First-principles data

We ran r2SCAN+U on Rb3La3PuO8 in R-3m and found that its formation energy per atom is -3.02 eV per atom. When HfTaO3N in P2_1 is calculated with HSE06 hybrid DFT, the formation energy per atom is -2.78 eV per atom. We ran r2SCAN meta-GGA on La2AgAl4Ge3 in P-4m2 and found that its formation energy per atom is -0.40 eV per atom. When Al2Cu3Ge in R-3m is calculated with DFT-LDA, the formation energy per atom is 0.00 eV per atom. We ran HSE06 hybrid DFT on C15 LuRh2 in Fd-3m and found that its formation energy per atom is -0.85 eV per atom. When Nb2Ir2In in P4/mbm is calculated with r2SCAN meta-GGA, the formation energy per atom is -0.49 eV per atom. When Cs3K2AuBi2 in R-3m is calculated with r2SCAN+rVV10, the formation energy per atom is -0.57 eV per atom. We ran r2SCAN meta-GGA on Hf2Ir5Mn in Amm2 and found that its formation energy per atom is -0.78 eV per atom. When RaLa2Fe2O7 in I4/mmm is calculated with r2SCAN+U, the formation energy per atom is -2.84 eV per atom. We ran r2SCAN meta-GGA on LuTa2N2 in R-3m and found that its formation energy per atom is -1.39 eV per atom. We ran r2SCAN meta-GGA on protoenstatite (MgSiO3) and found that its formation energy per atom is -3.06 eV per atom. Measurements on MgSiO3 (Pbcn) find a formation enthalpy of -3086.2 kJ/mol for Mg2Si2O6 (protoenstatite, 298 K). We ran r2SCAN+rVV10 on C6H8FNO2 in P4_1 and found that its formation energy per atom is -0.31 eV per atom. We ran HSE06 hybrid DFT on ordered CdS0.2Te0.8 in R3m and found that its formation energy per atom is -0.61 eV per atom. We ran r2SCAN+U+rVV10 on Rb3Ag2CoCl9 in P-3m1 and found that its formation energy per atom is -1.37 eV per atom. We ran r2SCAN meta-GGA on Fe12NiGe3 in Pm-3m and found that its formation energy per atom is -0.01 eV per atom. We ran r2SCAN meta-GGA on Cu3Se4 in C2/m and found that its formation energy per atom is -0.10 eV per atom.